Calculated properties

Formula & Space group & Case & Theory & Remark & Result \\
\hline
Mg5Pt6In & P4/mmm & - & PBEsol & - & net magnetic moment μ 0.00 μ_B/atom \\
RbZnBi & P4/nmm & - & PET-MAD-S 1.6 (machine-learned potential) & without LO-TO splitting & highest Γ-point phonon frequency 152 1/cm \\
ScRuGe & P$\bar{6}$2m & (11$\bar{2}$0)-oriented surface, top layer 2 Ru, then 3 Ge and, on the other side, top layer Ru, then 2 Sc & r2SCAN & - & mean specific surface energy 2.12 J/m²; mean tensile surface stress τ (in-plane average) 0.8 N/m \\
Ca$_2$Au$_3$In & Fmmm & - & r2SCAN & - & CIELAB lightness 79; a* (CIELAB colour) 0.00; b* (CIELAB color) -6; CIELAB chroma C* 6 \\
orthorhombic calcium zirconate & Pnma & hole transport & r2SCAN + spin-orbit coupling & - & peak thermoelectric power factor per relaxation time at room temperature 16 ×10¹⁰ W/(m K² s); peak thermoelectric power factor per relaxation time at 600 K 28 ×10¹⁰ W/(m K² s); peak thermoelectric power factor per relaxation time at 900 K 31 ×10¹⁰ W/(m K² s) \\
LaOCl(001) with a RuAl(110) overlayer & - & - & r2SCAN+rVV10 & this method failed a lab check: a work of adhesion's change between two substrates & ideal work of separation (W$_{sep}$) 0.56 J/m²; metal–substrate work of adhesion W$_a$ (not exceeding 2σ_metal) 0.56 J/m²; equilibrium wetting angle θ$_{eq}$ 142 degrees \\
CuZnAuSiTe$_4$ & I$\bar{4}$ & temperature: 600, bands: hse06, carriers: holes, doping: 19 & derived from AMSET without the carriers' screening of phonons (r2SCAN's bands fitted to HSE06's, with spin-orbit coupling), and from the phonons' Boltzmann equation (r2SCAN) & - & dimensionless figure of merit at 600 K, optimized over hole concentration, with the phonon thermal conductivity scaled from 300 K 1.13 \\
CaBi$_2$B$_4$O$_{10}$ & P$\bar{1}$ & - & HSE06 & - & electronic contribution to the dielectric constant 3.52; refractive index n 1.88; refractive index anisotropy (Δn) 0.083; normal-incidence reflectance below the band gap 0.093; electronic polarizability 22.0 Å³ per formula unit \\
Eu$_3$UO$_6$ & R$\bar{3}$ & - & HSE06 & - & theoretical energy band gap 0.00 eV \\
ordered Ge$_{0.5}$Si$_{0.5}$As & Cm & - & a fit to the RPA's screening (on r2SCAN's bands) & - & range-separation parameter of the model dielectric function 1.18 Å⁻¹ \\
ordered Hf$_{0.5}$Ti$_{0.5}$VGe & I4mm & Nb replacing vanadium (Nb$_\text{V}$), substitution level 1/10 & PBEsol & - & substitution energy E$_{sub}$ 0.05 eV \\
CuFeCrO$_4$ & P4$_1$22 & - & r2SCAN+U & - & energy above hull (E$_{hull}$) 49 meV atom⁻¹; calculated density 5.38 g/cc \\